HSE06 run on Pa6NCl15 (No. 229) finished: calculated smallest direct gap = 1.12 eV
HSE06 run on CsNaHfSe3 (No. 63) finished: calculated smallest direct gap = 2.48 eV, calculated band-gap energy (incl. SOC) = 2.43 eV, calculated minimum vertical band gap in the presence of SOC = 2.46 eV
r2SCAN+rVV10 run on CdGeTe2 (No. 156) finished: calculated smallest direct gap = 1.31 eV
HSE06 run on Ba4RhSbO8 (No. 65) finished: calculated smallest direct gap = 2.15 eV, calculated band-gap energy (incl. SOC) = 1.84 eV, calculated minimum vertical band gap in the presence of SOC = 2.11 eV
HSE06 run on Cs2CdBr2F2 (No. 139) finished: calculated smallest direct gap = 4.63 eV, calculated band-gap energy (incl. SOC) = 4.39 eV, calculated minimum vertical band gap in the presence of SOC = 4.43 eV
HSE06 run on Cd2OS (P3m1) finished: calculated smallest direct gap = 0.52 eV, calculated band-gap energy (incl. SOC) = 0.50 eV, calculated minimum vertical band gap in the presence of SOC = 0.50 eV
evGW0 run on ZnB12O14(OH)10 (No. 14), on the r2SCAN+rVV10 structure finished: calculated smallest direct gap = 9.93 eV
HSE06 run on Bi2GeTeO8 (No. 13) finished: calculated smallest direct gap = 2.41 eV, calculated band-gap energy (incl. SOC) = 2.34 eV